First-principles data

With DFT (PBEsol), we obtain for cubic chromium germanide (Cr<sub>3</sub>Ge) [Pm-3n] (ε_[111] = -1%, uniaxial) a density of states within about 0.2 eV of the Fermi level of 0.746 states/eV per atom, an energy relative to the unstrained cell of 1.408 meV/atom and a uniaxial stress, positive in tension of -3.454 GPa. Calculations on tetragonal rhodium titanium germanide (Rh<sub>2</sub>TiGe) [I4/mmm] with r2SCAN meta-GGA yield a states at the Fermi level of 0.28 per eV per atom. Calculations on the (11-20) surface plane of rhombohedral chromium aluminum carbide (Cr<sub>2</sub>AlC) [R-3m] (8.4 Å thick) with r2SCAN meta-GGA yield a surface energy of 2.04 J/m². With HSE06 hybrid DFT, we obtain for In on Ga's site next to a vacancy of Ga in beta-Ga2O3 [C2/m] (remark: In_Ga–v_Ga(+1) can rearrange into a lower defect; In_Ga–v_Ga can rearrange into a lower defect; the host may rearrange around In_Ga–v_Ga(+1); v_Ga(+1) can rearrange into a lower defect; the host may rearrange around v_Ga(+1); v_Ga can rearrange into a lower defect) a binding energy (positive if they attract) (In_Ga(0) + v_Ga(+1) → In_Ga–v_Ga(+1)) of -0.93 eV. With r2SCAN+rVV10, we obtain for monoclinic potassium uranium bromide (KUBr<sub>6</sub>) [C2/m] a sizes of spin moments (with spin-orbit coupling, U) of 1.09 μB. With r2SCAN meta-GGA, we obtain for hexagonal chromium vanadium sulfide (CrVS<sub>4</sub>) [P-6m2] a mean spins with what they induce (Cr) of 1.19 μB and a mean spins with what they induce (V) of 1 μB. With r2SCAN meta-GGA, we obtain for orthorhombic gallium tin selenide (Ga<sub>2</sub>Sn<sub>2</sub>Se<sub>5</sub>) [Pna2<sub>1</sub>] a bulk modulus of 24 GPa. With r2SCAN meta-GGA, we obtain for LaBS3 [Pna21] (remark: signs depend on the cell's orientation) a second-harmonic coefficient (d32) of 18.8 pm/V, a second-harmonic coefficient (d33) of -14.6 pm/V and a second-harmonic coefficient (d31) of -3.40 pm/V. Calculations on tetragonal Al<sub>8</sub>NP<sub>7</sub> [P-4m2] (at 6 GPa) with r2SCAN meta-GGA yield a lowest optical phonon at the zone centre (negative if imaginary) of 126.1 cm⁻¹, a mean lattice thermal conductivity at 300 K of 56.17 W/(m K), a lattice thermal conductivity across the c axis at 300 K of 57.13 W/(m K), a lattice thermal conductivity along the c axis at 300 K of 54.27 W/(m K) and a mean lattice thermal conductivity at 300 K with a single isotope of each element of 56.17 W/(m K). Calculations on triclinic C<sub>8</sub>H<sub>14</sub>CdO<sub>12</sub> [P-1] with r2SCAN+rVV10 yield an electron mass (at 5° from a) of 4.2 m_e, an electron mass (at 7° from b) of 5.7 m_e and an electron mass (at 4° from the normal to the ab plane) of 36 m_e. Calculations on YGa<sub>2</sub>(10-11) (P6/mmm)/V<sub>2</sub>AlC(0001) (P6<sub>3</sub>/mmc) with r2SCAN+rVV10 yield a work of separation of 3.45 J/m², a shortest distance across of 2.44 Å and a contact potential of -0.74 eV. With HSE06 hybrid DFT, we obtain for Ta at the vanadium position in trigonal hafnium vanadium nitride (Hf<sub>2</sub>VN<sub>3</sub>) [P-3m1] (site fraction 1/4) (remark: doubtful) a density of states within about 0.4 eV of the Fermi level of 0.301 states/eV per atom. Calculations on orthorhombic Sr<sub>2</sub>VO<sub>4</sub>Cl [Pbcm] (at a temperature of 600 K) with r2SCAN meta-GGA yield a lattice thermal conductivity (a) of 1.1 W/(m K), a lattice thermal conductivity (b) of 1.4 W/(m K) and a lattice thermal conductivity (c) of 1.3 W/(m K). With r2SCAN meta-GGA, we obtain for LaIr2Zn2 [P4/mmm] a calculated band gap of 0.00 eV. Calculations on orthorhombic In<sub>5</sub>GaP<sub>4</sub>Sb<sub>2</sub> [C222] (ε_[010] = -0.5%, uniaxial) with HSE06 hybrid DFT yield a longest distance from In to its first shell of neighbours of 2.768 Å and a mean transverse strain of 0.166 %. Calculations on triclinic (AsF<sub>3</sub>)(BF<sub>3</sub>) [P-1] with r2SCAN+rVV10 yield a density of 2.86 g/cm³, an energy above competing phases of 13 meV/atom and a cohesive energy of 4.48 eV/atom. Calculations on trigonal In<sub>6</sub>P<sub>3</sub>AsSb<sub>2</sub> [P3m1] with PET-MAD-S 1.6 (machine-learned potential) yield a lowest optical phonon at the zone centre (negative if imaginary) of 26.46 cm⁻¹. Calculations on tetragonal strontium manganese carbide (SrMnC) [P4/nmm] with r2SCAN+rVV10 yield an exfoliation energy of 85.1 meV/Å², an exfoliation energy of 172 meV/atom, a layer states at Fermi level of 0.33 per eV per atom, a layer work function of 3.34 eV and a layer net moment of 1.37 μB per formula unit. Calculations on hexagonal Sc<sub>3</sub>RhIn<sub>3</sub>Sn<sub>2</sub> intermetallic [P-62m] with r2SCAN meta-GGA yield an elastic constant (C11) of 137 GPa, an elastic constant (C12) of 60.7 GPa, an elastic constant (C13) of 52.8 GPa, an elastic constant (C33) of 131 GPa and an elastic constant (C44) of 52.9 GPa. Calculations on monoclinic YAu<sub>11</sub>In intermetallic [C2/m] with r2SCAN meta-GGA yield a mean Bader charge (Y) of 1.96 e, a mean Bader charge (Au) of -0.26 e and a mean Bader charge (In) of 0.92 e. With DD-PBE0, we obtain for rhombohedral MgLa<sub>2</sub>GeO<sub>6</sub> [R-3] (-3% (0001) biaxial strain, out-of-plane dimension fixed) a calculated band gap of 6.32 eV. With r2SCAN meta-GGA, we obtain for tetragonal Ta<sub>2</sub>Ru intermetallic [I4/mmm] a volume of 16.5 Å³ per atom. Calculations on C24H32Lu2O22 [P-1] with r2SCAN+rVV10 yield an electrons per atom (filled shells, C 2p) of 2.6, a band centre from the valence band top (filled shells, C 2p) of -4.38 eV, an electrons per atom (filled shells, O 2p) of 4.8 and a band centre from the valence band top (filled shells, O 2p) of -3.48 eV. Calculations on orthorhombic Ba<sub>2</sub>RhPdSn<sub>4</sub> intermetallic [Amm2] (+3% (100) biaxial strain, out-of-plane dimension fixed) with SevenNet-0 (machine-learned potential) (remark: doubtful: it relaxed to a cell whose proportions differ from the given one's by over 8%) yield an energy relative to the unstrained cell of 11.41 meV/atom and a mean in-plane stress, positive in tension of 2.012 GPa. With HSE06 + SOC, we obtain for SiSe [Cmc21] a undoped Seebeck coefficient with scattering by density of states (600 K) of -526 μV/K and a undoped Seebeck coefficient with scattering by density of states (900 K) of -341 μV/K. With SevenNet-l3i5 (machine-learned potential), we obtain for neutral C at an interstitial site in tetragonal barium bismuth telluride (Ba<sub>8</sub>Bi<sub>5</sub>Te) [I-4] (28-atom supercell, referenced to the pure elements) a formation energy of 3.73 eV. Calculations on trigonal GaAl<sub>3</sub>AsBi<sub>3</sub> [P3m1] with MACE-MPA-0 (machine-learned potential) yield a lowest optical phonon at the zone centre (negative if imaginary) of 31.16 cm⁻¹. With r2SCAN+rVV10, we obtain for Sr2SnSiO6 [P21] a hole mass (harmonic mean over directions) of 3.060 m_e. With r2SCAN+U, we obtain for Sr2Mn2SnO8 [C2/m] a volume of 13.4 Å³ per atom. Calculations on rhombohedral LiZnGaSi<sub>3</sub>AsSe [R-3m] with r2SCAN meta-GGA yield a net magnetic moment of 0.00 μB per atom. With r2SCAN meta-GGA, we obtain for D022 TaAl<sub>3</sub> [I4/mmm] a shear modulus of 115 GPa, a Young's modulus of 272 GPa, a Poisson ratio of 0.18, a density of 6.95 g/cm³, a hydrostatic bulk modulus of 143 GPa and a universal anisotropy index of 0.18. Experiment gives it a density of 7.02 g/cm³ (298 K). With PBE0, we obtain for Mo on In's site next to Zr on In's site in bixbyite In2O3 [Ia-3] a transition level above valence band (+4/+3) of 1.69 eV and a transition level above valence band (+3/+2) of 2.36 eV.